Calculated properties

formula, space group, theory, result
CsLa2Br4Cl, I4/mcm, r²SCAN+rVV10, volume of the conventional unit cell (Z = 4) 1029 Å³
theta-Al2Cu, -, r2SCAN, volume of the conventional unit cell (Z = 4) 172.8 Å³; volume per atom 14.40 Å³